With PBE, we obtain for La₂O₆ScY (space group Pm, monoclinic) a unit cell volume (Z = 1) of 167.6 Å³.
With PBEsol, we obtain for HfPd (space group P21/m) (remark: doubtful: it relaxed to a cell whose proportions differ from the given one's by over 8%) a volume of the unit cell (Z = 2) of 72.38 Å³ and a volume per atom of 18.09 Å³.
Calculations on FN₂Na₂ (space group R3̄m, rhombohedral) with r2SCAN+rVV10 yield a unit-cell volume (hexagonal axes, 15 atoms) of 188.8 Å³.
Calculations on IrSb (space group Fm-3m) with r²SCAN yield a unit cell volume (8 atoms) of 157.9 Å³ and a volume per atom of 19.74 Å³.
Calculations on MoSi₄TiV₂ (space group Pmm2, orthorhombic) with HSE06 (remark: doubtful: it relaxed to a cell whose proportions differ from the given one's by over 8%) yield a cell volume V of 109.3 Å³ and a number of atoms in the cell of 8.
With r2SCAN+rVV10, we obtain for O₃Sm₂ (space group Immm, orthorhombic) a cell volume (Z = 2) of 172.5 Å³.
With r²SCAN, we obtain for Ag₄Ge₂HgO₇ (space group Cc, monoclinic) a unit cell volume of 819.6 Å³ and a number of atoms in the cell of 56.
With SevenNet-l3i5 (machine-learned potential), we obtain for Ag₂BaSb₂Sr (space group P4̄m2, tetragonal) a volume of the conventional unit cell of 205.1 Å³, a number of formula units Z of 1 and a volume per atom of 34.18 Å³.